First-principles data

## SeOBr2 (selenium oxybromide) (Pmn21, #31)
r2SCAN+D4 results
magnetic moment: 0.00 μB/formula unit

## MgMnIn4S8 (R3m, #160)
DFT-HSE06 results
remark: other calculations of this phase find no net moment
net magnetic moment: 5.00 μB/formula unit

## Sc4TiN5 (I4/mmm, #139)
r2SCAN+rVV10 results
total magnetic moment: 0.00 μB/formula unit

## beta-tellurium monoiodide
r2SCAN+rVV10 results
net magnetisation: 0.00 μB per formula unit

## PbFe(TeO3)2 (C2/c, #15)
r2SCAN+U+rVV10 results
magnetic moment: 4.0 μB per formula unit

## Cs3Ni2O5 (C2/m, #12)
r2SCAN+U results
net magnetic moment: 0.00 μB/formula unit

## CaCu2SiSe4 (Pmn21, #31)
DFT-HSE06 results
net magnetisation per formula unit: 0.00 Bohr magnetons

## Na2CaAu3As3 (R-3c)
DFT-r2SCAN results
total magnetic moment: 0.38 μB per formula unit

## CrCu2ZnN (P4/mmm, #123)
PBEsol+SOC results
remark: another spin order may be lower
total magnetic moment: 1.30 μB per formula unit

## HfVS4 (P2/m, #10)
DFT-PBE results
total magnetic moment per formula unit: 1.01 μB

## SrMn2O3 (Cmmm)
DFT-PBE results
remark: another spin order may be lower
net magnetisation: 7.04 μB per formula unit

## SrTiF6 (strontium hexafluorotitanate) (P-31c, #163)
r2SCAN+U results
net magnetic moment: 0.00 μB per formula unit

## Pu2O3 (P-3m1)
DFT-r2SCAN results
remark: the magnetic order is undecided
total spin moment: 0.00 μB per formula unit

## VFeN2 (P-4m2, #115)
DFT (LDA) results
net magnetisation per formula unit: 0.00 Bohr magnetons

## Co6Pt2C (Fm-3m, #225)
DFT-r2SCAN results
magnetic moment: 10.24 μB/formula unit

## Rh2Cu (I4/mcm, #140)
LDA (VWN) results
magnetic moment: 0.5 μB/formula unit

## NaCl-type lutetium monotelluride
r2SCAN+rVV10 results
magnetic moment: 0.00 μB per formula unit

## Zn4Sb2O9 (P-3c1)
DFT-r2SCAN results
total magnetic moment: 0.00 μB per formula unit

## Ag24(NO4)(AsO4)7 (I23, #197)
DFT-HSE06 results
magnetic moment per formula unit: 0.00 μB

## Ag2InSbO6 (Cccm, #66)
r2SCAN+rVV10 results
remark: the magnetic order is undecided
total magnetic moment per formula unit: 0.01 μB

## MnMoPtNi (Pmmm, #47)
MS-PBEl results
remark: doubtful; another spin order may be lower
magnetic moment: 1.04 μB/formula unit

## Pt3Ni3Cd2 (Pmmm, #47)
DFT-r2SCAN results
remark: another spin order may be lower
total spin moment: 2.54 μB per formula unit

## La2FeAlO6 (P4/mmm, #123)
DFT (LDA) results
remark: doubtful; another spin order may be lower
total spin moment: 2.51 μB/formula unit

## Ti2Ir5Mn (Amm2)
DFT-r2SCAN results
remark: another spin order may be lower
net moment: 3.44 μB/formula unit